C7H19Cl2N3OPtS in Cc was studied in HSE06, where its theoretical E_gap equals 4.28 eV.
Nitrogen replacing oxygen (N_O) in AlO glass (atomic ratio Al:O = 40:60) (average over sites, Fermi level at the valence band maximum, referenced to the N₂ and O₂ molecules) was studied in r2SCAN (remark: the same calculation in HSE06 failed its lab check; a learned potential made the glass), where its formation energy E^f[X^q] at q = +1 equals 4.69 eV, its formation energy E^f[X^q] at q = 0 equals 5.30 eV and its formation energy E^f[X^q] at q = -1 equals 6.88 eV.
barylite (BaBe₂Si₂O₇) in Pnma was studied in HSE06, where its theoretical E_gap equals 7.60 eV.
Within r2SCAN shifted to the HSE06 gap, Li₂PbMgCl₆ in R3 is found to have an ordinary index no at 589 nm (E ⊥ c) of 1.89 and a RI at 589 nm (along c) of 1.87.
Within r2SCAN, Sc3Ru2PdGa3 in P-62m is found to have an unscreened free-carrier plasma energy ħω_p of 3.71 eV, a minimum unscreened ħω_p over polarizations of 3.11 eV, a lowest bulk plasmon energy of 12.83 eV, an absorptance averaged over the solar spectrum in the opaque limit of 40 %, a light transmittance τv of a 10 nm layer of 26 % and a width of the hyperbolic region of 0.00 eV.
Sn₂O(CN₂) in Pccn was studied in r2SCAN shifted to the HSE06 gap, where its long-wavelength limit of the optical refractive index n∞ equals 2.38, its high-frequency relative permittivity equals 5.67, its refractive index at 589 nm equals 2.62, its birefringence in the long-wavelength limit equals 0.231, its birefringence at 589 nm equals 0.393 and its absorption threshold for vertical transitions at α = 1 μm⁻¹ equals 2.37 eV.
InAlO₃ in Pnma was studied in r2SCAN, where its a-axis lattice thermal conductivity at room temperature (r2SCAN, phonon BTE) equals 10.26 W/(m·K), its b-axis κl at room temperature obtained by solving the BTE with the r²SCAN functional equals 21.19 W/(m·K), its c-axis phonon thermal conductivity κph at room temperature (Boltzmann transport equation, r²SCAN meta-GGA) equals 12.67 W/(m·K), its phonon mean free path at 50% cumulative lattice thermal conductivity at room temperature (BTE, r2SCAN) equals 107.2 nm, its mean κ_lat at room temperature with no phonon–isotope scattering (r2SCAN phonon BTE) equals 14.73 W/(m·K) and its four-phonon scattering fraction for heat-carrying modes at room temperature from the Boltzmann transport equation with r2SCAN equals 3.3 %.
Ba₃Pd₂Zn₄ in C2/m was studied in r2SCAN, where its electronic density of states near the Fermi level (within about 0.4 eV) equals 0.616 states/eV per atom.